DFT (PBEsol) predicts that half-Heusler YNiSb has a cell volume of 246.7 Å³, a number of formula units Z of 4 and a volume per atom of 20.56 Å³.
DFT (PBEsol) gives chalcopyrite CuBSe2 in No. 122 a cell volume of 264.6 Å³, a number of formula units Z of 4 and a volume per atom of 16.54 Å³.
EAM (force field) predicts that Ag3Au5 in No. 139 has a cell volume of 268.2 Å³, a number of formula units Z of 2 and a volume per atom of 16.76 Å³.
r2SCAN meta-GGA gives La2ScPt4Ga3 in P-4m2 a cell volume of 200.6 Å³ and a number of formula units Z of 1.